First-principles data

We ran HSEsol on BaAgAs (space group P6̄m2) and found that its net magnetisation is 0.00 μB per formula unit.